{"compound": "ZnBN", "space_group": "R-3m", "method": "r2SCAN+rVV10", "cell volume (hexagonal axes, Z = 12) [Å³]": 415.1}
{"compound": "CoNi5", "space_group": "P-62m", "method": "HSE06", "remark": "doubtful", "conventional cell volume (6 atoms) [Å³]": 66.62, "volume per atom [Å³]": 11.10}
{"compound": "Ca2FeGeO6", "space_group": "P2_1/c", "method": "r2SCAN", "cell volume V [Å³]": 211.6, "number of atoms in the cell": 20}
{"compound": "ordered MgS0.2Se0.2Te0.6", "space_group": "R3m", "method": "PBEsol", "conventional cell volume (hexagonal axes) [Å³]": 885.2, "number of atoms in the cell": 30}
{"compound": "LaMg5Ge2", "space_group": "Immm", "method": "r2SCAN", "cell volume [Å³]": 363.4, "number of formula units Z": 2, "volume per atom [Å³]": 22.71}
{"compound": "RbVN2", "space_group": "C2/c", "method": "r2SCAN+rVV10", "unit-cell volume (Z = 8) [Å³]": 575.4, "volume per atom [Å³]": 17.98}
{"compound": "MnGa2O4", "space_group": "Fd-3m", "method": "MACE-MPA-0 (machine-learned potential)", "remark": "not the ground state", "volume of the unit cell [Å³]": 634.4, "number of atoms in the cell": 56}
{"compound": "KLiZnTe2", "space_group": "I-4m2", "method": "PBEsol", "volume of the unit cell [Å³]": 274.4, "number of formula units Z": 2}